Within r²SCAN, harmonic, LiAg3O2 in Ibam (element: Ag) is found to have a r2SCAN ratio of the top to the bottom of the first phonon gap (1 if gapless) of 1.28, a vibrational zero-point energy at the r²SCAN level of 44.8 meV per atom, a lattice vibrational entropy (r2SCAN, T = 298 K) of 183.0 J/(mol K), an average vibrational frequency of Ag (r2SCAN) of 110 cm-1, a ⟨F⟩_Ag (r²SCAN) of 127 N/m and an RMS displacement of Ag along one axis at 0 K (r2SCAN) of 0.0445 Å. Li2CuNi7TiO11 in P1 was studied in harmonic phonons (r²SCAN, with PBEsol+U's Born charges), where its r2SCAN ratio of the top to the bottom of the first phonon gap (1 if gapless) equals 1, its vibrational zero-point energy at the r²SCAN level equals 60.9 meV per atom, its lattice vibrational entropy (r2SCAN, T = 298 K) equals 411 J/(mol K), its harmonic vibrational heat capacity at 298 K calculated with r2SCAN equals 440 J/(mol K) and its volumetric lattice heat capacity CV/V at 298 K from r2SCAN harmonic phonons equals 3.71 MJ/(m³·K). hexagonal lanthanum oxide (La2O3) in P-3m1 was studied in r²SCAN, harmonic, where its r2SCAN ratio of the top to the bottom of the first phonon gap (1 if gapless) equals 1, its vibrational zero-point energy at the r²SCAN level equals 47.0 meV per atom and its lattice vibrational entropy (r2SCAN, T = 298 K) equals 132.0 J/(mol K). In experiments on La2O3 (P-3m1), the standard entropy is 127.3 J/(mol K) (hexagonal, 298.15 K). Mg6Pd3Sn in P4/mmm was studied in r²SCAN, harmonic, where its r2SCAN ratio of the top to the bottom of the first phonon gap (1 if gapless) equals 1.37, its vibrational zero-point energy at the r²SCAN level equals 31.4 meV per atom and its lattice vibrational entropy (r2SCAN, T = 298 K) equals 345 J/(mol K). Within r²SCAN, harmonic, Rb2CdGeTe4 in I-42m is found to have a r2SCAN ratio of the top to the bottom of the first phonon gap (1 if gapless) of 1.06, a vibrational zero-point energy at the r²SCAN level of 17.7 meV per atom and a lattice vibrational entropy (r2SCAN, T = 298 K) of 392.0 J/(mol K). Within r²SCAN, harmonic, Zr6Cu3P8 in Pm is found to have a r2SCAN ratio of the top to the bottom of the first phonon gap (1 if gapless) of 1.13, a vibrational zero-point energy at the r²SCAN level of 41.3 meV per atom and a lattice vibrational entropy (r2SCAN, T = 298 K) of 468 J/(mol K). Within r²SCAN, harmonic, VNiGa in F-43m (element: Ni) is found to have a r2SCAN ratio of the top to the bottom of the first phonon gap (1 if gapless) of 1.05, a vibrational zero-point energy at the r²SCAN level of 41.3 meV per atom, a lattice vibrational entropy (r2SCAN, T = 298 K) of 77.7 J/(mol K), an average vibrational frequency of Ni (r2SCAN) of 235 cm-1, a ⟨F⟩_Ni (r²SCAN) of 207 N/m and an RMS displacement of Ni along one axis at 0 K (r2SCAN) of 0.0375 Å. HfZrC in Imma was studied in r²SCAN, harmonic, where its r2SCAN ratio of the top to the bottom of the first phonon gap (1 if gapless) equals 2.07, its vibrational zero-point energy at the r²SCAN level equals 54.9 meV per atom and its lattice vibrational entropy (r2SCAN, T = 298 K) equals 73.5 J/(mol K). zinc telluride (ZnTe) in P6222 was studied in r²SCAN+rVV10, harmonic, where its r2SCAN ratio of the top to the bottom of the first phonon gap (1 if gapless) equals 1.05, its vibrational zero-point energy at the r²SCAN level equals 22.3 meV per atom and its lattice vibrational entropy (r2SCAN, T = 298 K) equals 84.2 J/(mol K). In experiments on ZnTe (zincblende, F-43m), the standard entropy is 18.68 cal/(mol K) (298 K). Within r²SCAN, harmonic, AgCuGa2O4 in P-6m2 is found to have a r2SCAN ratio of the top to the bottom of the first phonon gap (1 if gapless) of 1.05, a vibrational zero-point energy at the r²SCAN level of 62.8 meV per atom and a lattice vibrational entropy (r2SCAN, T = 298 K) of 169.6 J/(mol K). Within r²SCAN, harmonic, FeSi in Pm-3m is found to have a r2SCAN ratio of the top to the bottom of the first phonon gap (1 if gapless) of 1, a vibrational zero-point energy at the r²SCAN level of 58.2 meV per atom and a lattice vibrational entropy (r2SCAN, T = 298 K) of 36.2 J/(mol K). Experimentally, FeSi (P213) has a standard entropy of 11 cal/(mol K) (298 K). Sc6CN2 in C2/m (element: Sc) was studied in r²SCAN, harmonic, where its r2SCAN ratio of the top to the bottom of the first phonon gap (1 if gapless) equals 1.12, its vibrational zero-point energy at the r²SCAN level equals 57.0 meV per atom, its lattice vibrational entropy (r2SCAN, T = 298 K) equals 179.1 J/(mol K), its average vibrational frequency of Sc (r2SCAN) equals 236 cm-1, its ⟨F⟩_Sc (r²SCAN) equals 162 N/m and its RMS displacement of Sc along one axis at 0 K (r2SCAN) equals 0.0423 Å. Within r²SCAN, harmonic, Sc2Sn in P63/mmc is found to have a r2SCAN ratio of the top to the bottom of the first phonon gap (1 if gapless) of 1, a vibrational zero-point energy at the r²SCAN level of 29.2 meV per atom and a lattice vibrational entropy (r2SCAN, T = 298 K) of 103.2 J/(mol K). PbHf(BO3)2 in R-3 was studied in r²SCAN, harmonic, where its r2SCAN ratio of the top to the bottom of the first phonon gap (1 if gapless) equals 1.39, its vibrational zero-point energy at the r²SCAN level equals 91.0 meV per atom and its lattice vibrational entropy (r2SCAN, T = 298 K) equals 198 J/(mol K). Na2SnGeBr6 in R3 was studied in r²SCAN+rVV10, harmonic, where its r2SCAN ratio of the top to the bottom of the first phonon gap (1 if gapless) equals 1, its vibrational zero-point energy at the r²SCAN level equals 18.7 meV per atom and its lattice vibrational entropy (r2SCAN, T = 298 K) equals 482 J/(mol K). Within r²SCAN, harmonic, Ti2Fe2Ir2ZnSi in R-3m (element: Zn) is found to have a r2SCAN ratio of the top to the bottom of the first phonon gap (1 if gapless) of 1.09, a vibrational zero-point energy at the r²SCAN level of 42.7 meV per atom, a lattice vibrational entropy (r2SCAN, T = 298 K) of 204.8 J/(mol K), an average vibrational frequency of Zn (r2SCAN) of 206 cm-1, a ⟨F⟩_Zn (r²SCAN) of 174 N/m and an RMS displacement of Zn along one axis at 0 K (r2SCAN) of 0.0373 Å.